Calculated properties

Zr₂SeS₂ in C2/c, #15
functional: r2SCAN
mean Bader charge on zirconium atoms: 1.90 e
mean Bader charge on selenium atoms: -1.17 e
mean Bader charge on sulfur atoms: -1.32 e

Ca₂SnO₄ (dicalcium stannate) in Pbam, #55, oxygen self-interstitial (Oᵢ)
functional: r²SCAN with HSE06 band edges
zero-phonon line for hole capture in charge state -2: 2.68 eV
Franck-Condon shift d_FC for capture of a hole by a center of charge -2: 1.09 eV
mean phonon energy of the q → q + 1 hole-capture transition with q = -2: 46 meV
lower bound on the HR factor for hole capture at charge -2: 23.9
classical nonradiative hole-trapping barrier (defect charge -2 before capture): 0.58 eV
emission peak energy for radiative hole capture in charge state -2: 1.59 eV

h-BN in P63/mmc, Mg on B's site next to Mg on B's site
functional: HSE06
remark: the host may rearrange around Mg_B–Mg_B(+1); Mg_B–Mg_B can rearrange into a lower defect
(0/+) donor level above the valence band: 1.05 eV
(0/+) donor level below the conduction band: 4.50 eV

Li6Sr3Nb2O11 in Pmma
functional: r2SCAN
rms vibrational amplitude of Li in the a direction at 298 K: 0.130 Å
u_rms(Li) along b at 298 K: 0.099 Å
root-mean-square displacement of lithium along the c axis at 298 K: 0.108 Å
rms vibrational amplitude of Sr in the a direction at 298 K: 0.076 Å
u_rms(Sr) along b at 298 K: 0.080 Å
root-mean-square displacement of strontium along the c axis at 298 K: 0.075 Å